DFT results

InF3(01-12) [R-3c] on a CaPdF6(01-12) [R-3] substrate | r²SCAN+rVV10 with HSE06 band edges | valence band offset (InF3 relative to CaPdF6): -0.752 eV | conduction band offset (InF3 relative to CaPdF6): 1.25 eV
MoS2(0001) [P63/mmc] on a SiO2(101) [P41212] substrate | r²SCAN+rVV10 with HSE06 band edges | valence band offset (MoS2 relative to SiO2): 3.66 eV | conduction band offset (MoS2 relative to SiO2): -2.45 eV
Bi2O2Se(101) [I4/mmm] on a BaH2(100) [Pnma] substrate | r²SCAN+rVV10 with HSE06 band edges | valence band offset (Bi2O2Se relative to BaH2): 0.57 eV
Ca4Sb2O(001) [I4/mmm] on an AlGa3N4(010) [Cm] [wurtzite (11-20)] substrate | r²SCAN+rVV10 with HSE06 band edges | valence band offset (Ca4Sb2O relative to AlGa3N4): 1.99 eV | conduction band offset (Ca4Sb2O relative to AlGa3N4): -0.38 eV
CaCl2(110) [Pnnm] on a Ta2O5(100) [C2/c] substrate | r²SCAN+rVV10 with HSE06 band edges | valence band offset (CaCl2 relative to Ta2O5): 1.32 eV | conduction band offset (CaCl2 relative to Ta2O5): 3.68 eV
AlSb(110) [F-43m] on a CuGaTe2(110) [I-42d] substrate | r²SCAN+rVV10 with dielectric-dependent hybrid r²SCAN band edges | valence band offset (AlSb relative to CuGaTe2): -0.07 eV
GeTe(11-20) [R3m] on a CuGaS2(110) [I-42d] substrate | r²SCAN+rVV10 with HSE06 band edges | valence band offset (GeTe relative to CuGaS2): 0.782 eV | conduction band offset (GeTe relative to CuGaS2): -0.696 eV
La2O2Te(102) [I4/mmm] on a PbTiO3(100) [Pm-3m] substrate | r²SCAN+rVV10 with HSE06 band edges | valence band offset (La2O2Te relative to PbTiO3): 1.76 eV | conduction band offset (La2O2Te relative to PbTiO3): 1.67 eV
P(010) [Cmce] on a Li2O(111) [Fm-3m] substrate | r²SCAN+rVV10 with HSE06 band edges | valence band offset (P relative to Li2O): 1.08 eV | conduction band offset (P relative to Li2O): -5.20 eV
SrSiO3(100) [C2/c] on a Ba2ZnSb2(010) [Ibam] substrate, lattice match 2 | r²SCAN+rVV10 with HSE06 band edges | valence band offset (SrSiO3 relative to Ba2ZnSb2): -4.95 eV | conduction band offset (SrSiO3 relative to Ba2ZnSb2): 0.894 eV
Ho2O2Se(0001) [P-3m1] on a Mg3Sb2(0001) [P-3m1] substrate | r²SCAN+rVV10 with HSE06 band edges (remark: 4f levels left out) | valence band offset (Ho2O2Se relative to Mg3Sb2): -1.97 eV | conduction band offset (Ho2O2Se relative to Mg3Sb2): 0.48 eV
ZnS(110) [F-43m] on an Al2O3(100) [C2/m] substrate | r²SCAN+rVV10 with HSE06 band edges | valence band offset (ZnS relative to Al2O3): 1.47 eV | conduction band offset (ZnS relative to Al2O3): -1.76 eV
Si3Ge(112) [P-4m2] [diamond structure (110)] on a CuGaSe2(110) [I-42d] substrate | HSE (remark: not checked against measurements) | valence band offset (Si3Ge relative to CuGaSe2): 0.47 eV | conduction band offset (Si3Ge relative to CuGaSe2): -0.06 eV
ZnGeAs2(110) [I-42d] on an AlGaAs2(100) [P-4m2] [zincblende (110)] substrate | r²SCAN+rVV10 with dielectric-dependent hybrid r²SCAN band edges (remark: not checked against measurements) | valence band offset (ZnGeAs2 relative to AlGaAs2): 0.43 eV | conduction band offset (ZnGeAs2 relative to AlGaAs2): -0.45 eV
CdZnTe2(100) [P-4m2] [zincblende (110)] on a GaN(110) [F-43m] substrate | r²SCAN+rVV10 with HSE06 band edges | valence band offset (CdZnTe2 relative to GaN): 1.30 eV | conduction band offset (CdZnTe2 relative to GaN): -0.175 eV
AgGaTe2(101) [I-42d] on a HfO2(111) [Fm-3m] substrate | r²SCAN+rVV10 with HSE06 band edges | valence band offset (AgGaTe2 relative to HfO2): 3.46 eV | conduction band offset (AgGaTe2 relative to HfO2): -0.914 eV